Formula, Space group, Case, Theory, Remark, Result, lab value
orthorhombic Pt-Au-Ni compound PtAu2Ni4, #65, -, MACE-MPA-0 (machine-learned potential), without LO-TO splitting, ω_max(Γ) 227 cm-1, -
orthorhombic BaAg2SiS4, #23, -, DFT-r2SCAN, -, compression modulus 45 GPa, -
hexagonal Sc-Ru-Rh-Ga compound Sc3Ru2RhGa3, #189, -, DFT-r2SCAN, -, electric field gradient (EFG) V_zz at scandium nuclei 1.63 ×10²¹ V/m²; asymmetry parameter of the electric field gradient at Sc 0.15; magnitude of the Sc quadrupole coupling constant 8.66 MHz; highest zero-field quadrupole resonance frequency of the Sc nuclei 1.85 MHz; electric field gradient (EFG) V_zz at ruthenium nuclei 5.25 ×10²¹ V/m²; asymmetry parameter of the electric field gradient at Ru 0.00, -
NbxY1−xB2 (x = 0.5), #191, random solid solution, DFT-r2SCAN, -, mean nearest-neighbour Nb–B distance 2.54 angstrom; mean nearest-neighbour Y–B distance 2.59 angstrom, -
monoclinic Ce2BeSiC, #11, -, DFT-r2SCAN, -, electric field gradient (EFG) V_zz at beryllium nuclei -0.63 ×10²¹ V/m²; asymmetry parameter of the electric field gradient at Be 0.90; magnitude of the Be quadrupole coupling constant 0.810 MHz; highest zero-field quadrupole resonance frequency of the Be nuclei 0.456 MHz; electric field gradient (EFG) V_zz at silicon nuclei -0.56 ×10²¹ V/m²; asymmetry parameter of the electric field gradient at Si 0.78, -
MnPS3, C2/m, -, r²SCAN+rVV10 shifted to the HSE06 gap, -, refractive index n for 589 nm light polarised normal to (001) 2.31; refractive index n_b at 589 nm 2.68; n_a(589 nm) 2.68, -
orthorhombic SnP4O11, #64, -, r²SCAN + spin-orbit coupling, -, hole-band spin splitting 0.00 meV; spin-splitting parameter α of the valence band 0.00 eV Å; spin-orbit-induced spin splitting in the conduction band 0.00 meV; conduction-band spin-splitting constant α 0.00 eV Å, -
AcBr3(11-20) covered by LuN(100), -, -, r²SCAN+rVV10, -, ideal work of separation 0.25 J/m2; minimum distance across the interface d_min 2.88 angstrom; interface dipole potential step ΔV 0.21 eV, -
tetragonal FrNa2NbSe4 (francium sodium niobium selenide), #121, -, r²SCAN+rVV10, -, average atomic basin volume of francium from Bader analysis 42.6 Å^3; average atomic basin volume of sodium from Bader analysis 11.4 Å^3; average atomic basin volume of niobium from Bader analysis 15.9 Å^3; average atomic basin volume of selenium from Bader analysis 45.3 Å^3, -
hexagonal SrAgSb (strontium silver antimonide), #187, -, DFT-PBEsol, without LO-TO splitting, ω_max(Γ) 172 cm-1, -
Sr2EuSe3, P-3m1, -, r²SCAN+rVV10, -, average atomic basin volume of strontium from Bader analysis 19.4 Å^3; average atomic basin volume of europium from Bader analysis 21.0 Å^3; average atomic basin volume of selenium from Bader analysis 39.5 Å^3, -
monoclinic PdSiSeS2, #12, -, DFT-HSE06, -, calculated energy band gap 2.22 eV, -
gamma-Ca2SiO4, Pnma, "P on Si's site, in the growth that favours it most", r²SCAN with HSE06 band edges, -, midgap formation energy -0.72 eV, -
LaPdSi, I41md, -, DFT-r2SCAN, -, frequency of the lowest Γ-point optical mode (negative values denote imaginary frequencies) 73.76 cm-1, -
orthorhombic Ac2ClF5, #71, -, DFT-r2SCAN, -, electric field gradient (EFG) V_zz at actinium nuclei 24.5 ×10²¹ V/m²; asymmetry parameter of the electric field gradient at Ac 0.47; electric field gradient (EFG) V_zz at chlorine nuclei -5.31 ×10²¹ V/m²; asymmetry parameter of the electric field gradient at Cl 0.05; magnitude of the Cl quadrupole coupling constant 10.5 MHz; highest zero-field quadrupole resonance frequency of the Cl nuclei 5.24 MHz, -
orthorhombic TaIrSi2 (tantalum iridium silicide), #26, -, DFT-HSE06, -, calculated energy band gap 0.00 eV, -
orthorhombic Ca3BiP (calcium bismuth phosphide), #62, free carriers (electrons), r²SCAN + spin-orbit coupling, -, 300 K Seebeck coefficient when doped to 1e+18 carriers per cubic centimeter -442 μV/K; 300 K Seebeck coefficient when doped to 1e+19 carriers per cubic centimeter -262 μV/K; 300 K Seebeck coefficient when doped to 1e+20 carriers per cubic centimeter -114 μV/K; 300 K Seebeck coefficient when doped to 1e+21 carriers per cubic centimeter -39 μV/K, -
Li2BeSiO4, C2221, -, r²SCAN + spin-orbit coupling, -, hole-band spin splitting 0.00 meV; spin-orbit-induced spin splitting in the conduction band 0.00 meV, -
tetragonal Lu-Au compound LuAu2, #139, -, rev-vdW-DF2, -, cell length a 3.651 angstrom; cell parameter along the c axis 8.917 angstrom, "a = 3.623, c = 8.875 Å (MoSi2 type)"
O1-nickel dioxide, #164, under uniaxial strain of +1.6% in the [1-100] direction, rVV10, doubtful: it relaxed to a cell whose proportions differ from the given one's by over 8%, frequency of the lowest Γ-point optical mode (negative values denote imaginary frequencies) 461.5 cm-1, -
tetragonal Zr-W-Al compound ZrWAl6, #123, -, DFT-r2SCAN, -, formation energy -0.33 eV/atom, -
tungstenite (tungsten disulfide), #194, interstitial ruthenium, DFT-HSE06, -, transition level ε(2+/+) measured from the VBM 0.32 eV; transition level ε(2+/+) measured down from the CBM 1.27 eV; transition level ε(+/0) measured from the VBM 0.55 eV; transition level ε(+/0) measured down from the CBM 1.04 eV; transition level ε(0/-) measured from the VBM 1.04 eV; transition level ε(0/-) measured down from the CBM 0.55 eV, -
tetragonal Ca2YFe6As6 (calcium yttrium iron arsenide), #139, "u: 6.6, j: 0.65, double counting: fixed, bands: pbesol, kelvin: 600", "PBEsol+DMFT at 600 K with U = 6.6 eV, J = 0.65 eV and a fixed double counting", -, magnetic-ion contribution to the states at the poorer edge of the DMFT gap (0 if there is no gap or a wide band sets it) 0.00 %, -
Sc2Cu2Zn, Immm, -, DFT-r2SCAN, -, optical reflectivity R at 450 nm 45 %; optical reflectivity R at 550 nm 56 %; optical reflectivity R at 633 nm 65 %; optical reflectivity R at 650 nm 66 %, -